Computed values

DFT (r2SCAN) gives ScCuRaS₃ (space group Cmcm) a mean Ra Bader volume of 28.7 Å³, a mean Cu Bader volume of 12.7 Å³, a mean Sc Bader volume of 10.3 Å³ and a mean S Bader volume of 27.2 Å³. r²SCAN+rVV10 shifted to the HSE06 gap predicts that UOBr4 (space group I4/m) has a no(589 nm) of 2.56 and a nc(589 nm) of 2.11.